{"compound": "tetragonal Pt2AuZn3", "space_group": "#123", "method": "DFT (r2SCAN)", "energy above hull [meV/atom]": 8, "cohesive energy [eV/atom]": 3.69, "states at Fermi level [per eV per atom]": 0.25, "unenhanced Sommerfeld coefficient [mJ/(mol K²)]": 3.54, "density [g/cm³]": 14.78, "formation energy with spin-orbit coupling [eV/atom]": -0.472}
{"compound": "amorphous B-N (30 at.% N, balance B, 2.633 g/cc)", "method": "r2SCAN+rVV10", "remark": "a learned potential made the glass", "vibrational entropy at 300 K [k_B per atom]": 0.794, "zero-point energy [meV/atom]": 134}
{"compound": "hexagonal Ag3Al", "space_group": "#187", "method": "PET-OMAD-S (machine-learned potential)", "lowest optical phonon at the zone centre (negative if imaginary) [cm⁻¹]": 53.77, "mean linear thermal expansion coefficient at 300 K [10⁻⁶/K]": 16.07, "thermal expansion coefficient across the c axis at 300 K [10⁻⁶/K]": 10.75, "thermal expansion coefficient along the c axis at 300 K [10⁻⁶/K]": 26.70, "mean Grüneisen parameter at 300 K": 2.180, "heat capacity at constant pressure at 300 K [J/(mol K)]": 98.76, "experimental value": "Ag3Al (P4332): heat capacity = 100 J/(mol K) (290 to 373 K, mean over 17-100 C); Ag3Al (cubic): linear thermal expansion coefficient = 21.1 10⁻⁶/K (298 K)"}
{"compound": "RuI3", "space_group": "P63/mcm", "method": "PBEsol+DMFT", "electronic heat capacity coefficient γ [mJ/(mol K²)]": 14.544}
{"compound": "tetragonal SrPtZnGe2", "space_group": "#119", "method": "DFT (r2SCAN)", "energy above hull [meV/atom]": 41, "cohesive energy [eV/atom]": 3.97, "states at Fermi level [per eV per atom]": 0.33, "unenhanced Sommerfeld coefficient [mJ/(mol K²)]": 3.90, "density [g/cm³]": 8.31, "formation energy with spin-orbit coupling [eV/atom]": -0.612}
{"compound": "cubic HfZr3Co4Fe4In4", "space_group": "#215", "method": "PBEsol+DMFT", "electronic heat capacity coefficient γ [mJ/(mol K²)]": 13.20}
{"compound": "LaFeCN", "space_group": "P4/nmm", "method": "PBEsol+DMFT", "electronic heat capacity coefficient γ [mJ/(mol K²)]": 4.928}
{"compound": "Sc2Zn15In2", "space_group": "R-3m", "method": "DFT (r2SCAN)", "energy above hull [meV/atom]": 38, "cohesive energy [eV/atom]": 2.01, "states at Fermi level [per eV per atom]": 0.23, "unenhanced Sommerfeld coefficient [mJ/(mol K²)]": 10.3, "density [g/cm³]": 7.15}